Computed values

Task: estimate the r2SCAN+rVV10 result for PdSe₂S₄Cl₂ [P-1, no. 2].
Answer: energy above the convex hull 34 meV atom⁻¹, E_coh 2.99 eV atom⁻¹ and ρ_calc 3.54 g/cc

Q: What does DFT (r2SCAN) give for C₁₈H₃₈N₄O₇ [C2, no. 5]?
A: The r2SCAN band gap before spin-orbit correction is 5.20 eV.

Task: estimate the DFT (r2SCAN) result for SrRhIrO₆ [P312, no. 149].
Answer: average phonon frequency 351 cm-1, Debye temperature ΘD based on the mean phonon frequency ⟨ω⟩ 673 K, maximum phonon gap width Δω_max 38 cm-1, zero-point energy correction 65.2 meV atom⁻¹ and constant-volume specific heat capacity at 298 K 0.359 J g⁻¹ K⁻¹

Task: estimate the r2SCAN+U result for Ni₃(P₂O₇)₂ [P1, no. 1].
Answer: minimum P–O interatomic distance 1.49 angstrom and minimum Ni–O interatomic distance 1.89 angstrom

Task: estimate the DFT (r2SCAN) result for WPt₃ [Pm-3m, no. 221].
Answer: maximum atomic magnetic moment μ_max 1.24 μ_B, magnetisation μ0M 0.36 T, absolute value of the spin polarization at EF 65 % and energy advantage of parallel spin alignment over the best alternative arrangement 71 meV per magnetic atom

Q: What does r2SCAN+rVV10 give for C₁₄H₁₂Br₄ [P-1, no. 2]?
A: The hole effective mass at 22° from the normal to the bc plane is 0.97 m_0, the effective mass of holes at 14° to the b-axis is 3.9 m_0 and the hole effective mass at 6 degrees from the direction perpendicular to the ab plane is 6.7 m_0.

Task: estimate the DFT (r2SCAN) result for Mg₂MnSc₂S₆ [C2/m, no. 12].
Answer: energy above the convex hull 30 meV atom⁻¹, E_coh 4.74 eV atom⁻¹ and ρ_calc 3.00 g/cc

Q: What does r2SCAN+rVV10 give for Pnma SrRuO₃ (100) grown on Im-3m Mo (110)?
A: The interfacial work of separation is 3.57 J/m², the shortest interatomic distance across the interface is 1.97 angstrom and the interfacial contact potential is 0.34 eV.

Q: What does DFT (r2SCAN) give for Rb2NaAgF6 [Fm-3m]?
A: The rubidium electric field gradient (Vzz) is 0.00 ×10²¹ V/m², the sodium electric field gradient (Vzz) is 0.00 ×10²¹ V/m², the silver electric field gradient (Vzz) is 0.00 ×10²¹ V/m², the fluorine electric field gradient (Vzz) is 13.3 ×10²¹ V/m² and the quadrupole asymmetry parameter for fluorine is 0.00.

Q: What does DFT (r2SCAN) give for Ru₆ZnAl₅ [Immm, no. 71]?
A: The zinc electric field gradient (Vzz) is 0.34 ×10²¹ V/m², the quadrupole asymmetry parameter for zinc is 0.18, the modulus of the zinc nuclear quadrupole coupling e²Qq/h is 0.992 MHz and the highest NQR transition frequency for Zn is 0.296 MHz.

Task: estimate the r2SCAN+rVV10 result for a vertical Bi₂Te₃/Sb₂Te₃ heterostructure of monolayers.
Answer: interlayer adhesion energy 14.8 meV/Å², interlayer distance d 3.56 angstrom and interface dipole Δ 0.0242 eV

Task: estimate the DFT (r2SCAN) result for Ag₂CdGeS₄ [Pna2₁, no. 33] (calculated at 300 K).
Answer: frequency ω at which the normalized cumulative κL of 100 nm grains reaches 50% 22 cm-1 and frequency ω at which the normalized cumulative κL of 100 nm grains reaches 90% 89 cm-1